Computed values

Formula & Symmetry & Functional & Result \\
\hline
tetragonal Sc$_{8}$Ta & No. 139 & PET-MAD-S 1.6 (machine-learned potential) & volume of the unit cell 431.8 Å³; number of atoms in the cell 18; volume per atom 23.99 Å³ \\
monoclinic C$_{12}$H$_{8}$F$_{2}$N$_{2}$ & No. 14 & r2SCAN+rVV10 & cell volume 459.4 Å³; number of atoms in the cell 48; volume per atom 9.570 Å³ \\